[r²SCAN] Ti2CoIr2CuIn2 (P-4m2): net magnetic moment μ = 0.0 μB/atom
[r2SCAN+U] CuAl2BO6 (Pnma): net magnetic moment μ = 0.0 μB/atom